DFT results

| Crystal | Space group | System | Functional | Result |
|---|---|---|---|---|
| TaNbC2 | P-6m2 | - | PET-OMAD-S (machine-learned potential) | GH 77.12 GPa; VRH-averaged elastic modulus E 209.0 GPa |
| FeTiOsO6 | P312 | - | r2SCAN | anisotropy field μ0H_A (self-consistent r2SCAN) 171.7 T; hardness parameter κ from self-consistent r2SCAN calculations 18.66; self-consistent r2SCAN energy-product limit 12 kJ/m³; r²SCAN-calculated μ_0M_s 0.25 T |
| La3Th2 | R-3m | - | r²SCAN+rVV10 | average volume per atom 33.5 Å3/atom |
| zinc blende boron arsenide | - | biaxial ε∥ = +2%, (001) plane | GLLB-SC | conduction-band effective mass 0.30 m_e |